According to LDA+U, MgCaO2 (R-3m) has a lowest optical phonon at the zone centre (negative if imaginary) of 220.5 cm⁻¹. At the DFT (PBE) level, CaNi4In (F-43m) shows a density of 7.36 g/cm³, an energy above competing phases of -13 meV/atom, a cohesive energy of 4.08 eV/atom and a states at Fermi level of 0.76 per eV per atom. At the TASK level, lanthanum strontium aluminate (I4mm, No. 107) shows a computed excess of the least direct gap over the band gap in TASK of 0.22 eV. At the DFT (LDA) level, TiSiC2 (P3m1) shows a lowest optical phonon at the zone centre (negative if imaginary) of 206.1 cm⁻¹. At the MACE-MPA-0 (machine-learned potential) level, NbRuSi (F-43m, No. 216) shows a shear modulus (Hill average) of 85.81 GPa, a Young's modulus (Hill average) of 230.2 GPa, an elastic constant C11 of 336.5 GPa, an elastic constant C12 of 194.7 GPa, an elastic constant C44 of 97.51 GPa and a Poisson's ratio (Hill average) of 0.341. At the DFT (PBEsol) level, PdAg (P4/nmm, No. 129) shows a density of 11.47 g/cm³ and a states at Fermi level of 0.53 per eV per atom. At the DFT (PBE) level, ordered TaGe0.25Si1.75 (Imm2, No. 44) shows a density of states within about 0.4 eV of the Fermi level of 0.285 states/eV per atom. According to hybrid DFT (HSE06), caesium hexachloroplumbate(IV) (Fm-3m, No. 225) has a computed least direct gap of 2.44 eV. According to DFT (PBE), Ti3B4 (Immm) has a bulk modulus of 225 GPa. According to r2SCAN+U, disodium manganese diphosphate (C2/c, No. 15) has a density of 2.88 g/cm³ and an energy above competing phases of 36 meV/atom. At the MACE-MPA-0 (machine-learned potential) level, MoCo2Ag (P4/mmm) shows a lowest optical phonon at the zone centre (negative if imaginary) of -33.01 cm⁻¹. At the DFT (r2SCAN) level, GdThN2 (R-3m, No. 166) shows a density of 10.56 g/cm³, an energy above competing phases of 7 meV/atom, a cohesive energy of 6.64 eV/atom and a states at Fermi level of 0.27 per eV per atom. At the DFT (PBEsol) level, ordered InP0.5As0.5 (F-43m, No. 216) (-0.8% isotropic strain within the (001) plane) shows a volume of 26 Å³ per atom. At the DFT (r2SCAN) level, NbNi6Al (P4/mmm, No. 123) shows a net moment of 0.0 μB per atom. According to PBE+D3(BJ), a sheet of 2H-WSSe (P63mc) (3 layers) has a cleavage energy of 0.7 J/m². According to DFT (PBEsol), tetragonal diplatinum silicide (at 2.5 GPa) has an elastic Debye temperature of 292.0 K.